crystal  space group  method  basal-plane hole effective mass [m_0]  mh* along c [m_0]
indium aluminum vanadium oxide (In2AlVO6)  R3, No. 146  r2SCAN+U  5.1  6.8